compound, symmetry, case, experiment, method, result
TmB2C2, P4/mbm, -, -, "r²SCAN, quasi-harmonic to first order, at constant pressure, with the electrons' part, if any", heat capacity at constant pressure at 300 K (r2SCAN) 72.5 J/(mol K)
Tl3RhO3, P21/m, -, -, r²SCAN+rVV10, convex hull distance ΔE_hull 0.0 meV/atom; atomization energy per atom 3.84 eV atom⁻¹; electronic density of states at the Fermi level N(EF) 0.05 per eV per atom; γ_band 0.84 mJ/(mol K²); D_calc 10.24 g/cm3; energy of formation including the spin-orbit interaction -0.732 eV atom⁻¹
Al5Ag6, P1, -, -, r2SCAN meta-GGA, convex hull distance ΔE_hull 44 meV/atom; atomization energy per atom 3.20 eV atom⁻¹; electronic density of states at the Fermi level N(EF) 0.30 per eV per atom; γ_band 7.7 mJ/(mol K²); D_calc 7.19 g/cm3
Ta2NbWC4, P4mm, -, -, PBEsol+DMFT, electronic heat capacity coefficient 7.040 mJ/(mol K²)
CeAuAsO, P4/nmm, -, -, r2SCAN meta-GGA, convex hull distance ΔE_hull 42 meV/atom; atomization energy per atom 5.12 eV atom⁻¹; electronic density of states at the Fermi level N(EF) 0.42 per eV per atom; γ_band 4.00 mJ/(mol K²); D_calc 9.99 g/cm3; energy of formation including the spin-orbit interaction -1.847 eV atom⁻¹
Ru5TiSc4, P4/mmm, -, -, r2SCAN meta-GGA, convex hull distance ΔE_hull 5 meV/atom; atomization energy per atom 5.85 eV atom⁻¹; electronic density of states at the Fermi level N(EF) 0.63 per eV per atom; γ_band 14.8 mJ/(mol K²); D_calc 7.67 g/cm3
Ag6BiF12, P-1, -, -, r2SCAN meta-GGA, CV at 50 K 162 J/(mol K); CV at 100 K 293 J/(mol K); CV at 200 K 403 J/(mol K); CV at 298 K 439 J/(mol K); CV at 600 K 464 J/(mol K); CV at 1000 K 471 J/(mol K)
AgPt6W, P4/mmm, -, -, r2SCAN meta-GGA, convex hull distance ΔE_hull 13 meV/atom; atomization energy per atom 5.81 eV atom⁻¹; electronic density of states at the Fermi level N(EF) 0.62 per eV per atom; γ_band 11.76 mJ/(mol K²); D_calc 19.66 g/cm3; energy of formation including the spin-orbit interaction -0.173 eV atom⁻¹
AgErBaS3, C2/m, -, -, r2SCAN meta-GGA, CV at 50 K 57.0 J/(mol K); CV at 100 K 100.8 J/(mol K); CV at 200 K 133.2 J/(mol K); CV at 298 K 141.6 J/(mol K); CV at 600 K 147.6 J/(mol K); CV at 1000 K 148.8 J/(mol K)
bismuth monosulfide (BiS), P-3m1, -, BiS (phase not stated): density 7.7 g/cm³, r²SCAN+rVV10, convex hull distance ΔE_hull 40 meV/atom; atomization energy per atom 3.15 eV atom⁻¹; electronic density of states at the Fermi level N(EF) 0.09 per eV per atom; γ_band 0.40 mJ/(mol K²); D_calc 7.25 g/cm3; energy of formation including the spin-orbit interaction -0.252 eV atom⁻¹
BaRhPtIn2, P4/nmm, "(100) surface, 4.6 Å film", -, PBEsol+DMFT, electronic heat capacity coefficient 8.055 mJ/(mol K²)
Au2Pd6Nb, P42/mnm, -, -, r2SCAN meta-GGA, convex hull distance ΔE_hull 19 meV/atom; atomization energy per atom 4.49 eV atom⁻¹; electronic density of states at the Fermi level N(EF) 0.44 per eV per atom; γ_band 9.36 mJ/(mol K²); D_calc 13.28 g/cm3; energy of formation including the spin-orbit interaction -0.289 eV atom⁻¹